DFT results

| Crystal | Symmetry | Case | Theory | DOS near EF (about ±0.2 eV) [states/eV per atom] | Spin polarization P close to the Fermi level [%] | Largest local spin magnetic moment μ_spin [Bohr magnetons] |
|---|---|---|---|---|---|---|
| rhombohedral Sc2FeCo3 | R-3m | +0.8% biaxial strain in the (0001) plane | WC | 1.158 | -17.47 | 1.923 |